Crystal & Symmetry & System & Method & Remark & Surface energy [J/m²] \\
\hline
Zr5In4Al & P4/mmm & (110) surface & r²SCAN & - & 1.34 \\
Sr2P & R-3m & (10-17) surface & r²SCAN & - & 0.35 \\
Mg2CdZn2S5 & Cmc21 & (510) surface & r²SCAN & - & 0.53 \\
argentic fluoride & Pbcn & (010) surface, 5.3 Å film & PET-MAD-S 1.6 (machine-learned potential) & - & 0.82 \\
Pd2AgHg & I4/mmm & (301) surface & r²SCAN & - & 1.24 \\
Ni3Ga2Ge & P63/mmc & (0001) surface, no spin & r²SCAN & - & 1.48 \\
Al2Ge2O7 & P2/m & (10-1) surface & r²SCAN & - & 1.20 \\
Ti2TaC3 & Pnma & (203) surface & r²SCAN & - & 1.70 \\
TaPt3 & P21/m & (001) surface & r²SCAN & - & 2.02 \\
Pr2NiTiO6 & P21/c & (10-1) surface & r²SCAN+U & - & 1.46 \\
γ-Au5Zn8 & I-43m & (110) surface, AuZn-terminated, with Au2Zn2 beneath & r²SCAN & - & 0.98 \\
Ca3Y3Al2 & Im-3m & (411) surface & r²SCAN & - & 0.87 \\
NbCoP & Pnma & (001) surface, Nb-terminated, with P beneath & r²SCAN & - & 2.57 \\
olivine-type LiMgAsO4 & - & (010) surface & r²SCAN+U & may be polar & 1.30 \\
V10Mn & C2/m & (100) surface, 6.9 Å film & PBEsol & - & 3.07 \\
Rb2GaAlSn4 & I-42d & (101) surface & r²SCAN & perhaps lowered by a distortion & 0.40 \\
ZrNbGe & Pnma & (001) surface & r²SCAN & - & 2.23 \\
Sr3ZnON2 & P4/mmm & (110) surface & r²SCAN & - & 0.56 \\
La2N & R-3m & (0001) surface & r²SCAN & - & 0.60 \\
CrB-type nickel monoboride & - & (010) surface, Ni-terminated, with B beneath & r²SCAN & - & 1.96 \\
CsPrS2 & P63/mmc & (10-11) surface & r²SCAN+rVV10 & - & 0.64 \\
CuCd2BS4 & I-4 & (102) surface & r²SCAN & - & 0.41 \\
Na2AgAsS4 & I-4 & (100) surface, 10.5 Å film & r²SCAN & - & 0.21 \\
BaDy2MnO5 & Pnma & (001) surface & r²SCAN+U & - & 1.24 \\